harmonic phonons in HSE06 (as a correction to r2SCAN's) predicts that geikielite (MgTiO3) (space group R-3) has a mean phonon frequency by HSE06 of 406 cm⁻¹, a zero-point energy by HSE06 of 75.5 meV per atom, a lowest phonon among the waves that double the cell (negative if imaginary) by HSE06 of 132 cm⁻¹, a top of the phonon spectrum by HSE06 of 813 cm⁻¹, a root-mean-square displacement of O along one axis at 0 K by HSE06 of 0.0524 Å and a mean force constant of O by HSE06 of 227 N/m.